Calculated properties

## double perovskite Sr2AlTaO6 (Fm-3m), +2% uniaxial strain along [110]
DFT (r2SCAN) results
median energy of optical excitations: 9.640 eV
E_strained − E_unstrained: 4.161 meV/atom
uniaxial stress (+ tensile, − compressive): 5.816 GPa

## Pb₄CdTe₅ (lead cadmium telluride) (I4/mmm, no. 139)
DFT (r2SCAN) results
median energy of optical excitations: 2.287 eV

## BiSb3SeTe5 (Pm)
r2SCAN+D3(BJ) results
median energy of optical excitations: 1.937 eV
energy of mixing ΔE_mix (reference states: Sb₄SeTe₅ and Bi₄SeTe₅, both in space group P2/m): 3.240 meV/atom

## MgTe (Fm-3m)
TPSS results
median energy of optical excitations: 4.402 eV

## high-temperature BaSiO₃, biaxial ε∥ = +2.4%, (001) plane
r2SCAN-L results
median energy of optical excitations: 11.04 eV
E_strained − E_unstrained: 6.669 meV/atom
average in-plane normal stress (+ tensile, − compressive): 3.053 GPa

## Ni2In-type SrF₂
DFT-PBEsol results
median energy of optical excitations: 13.06 eV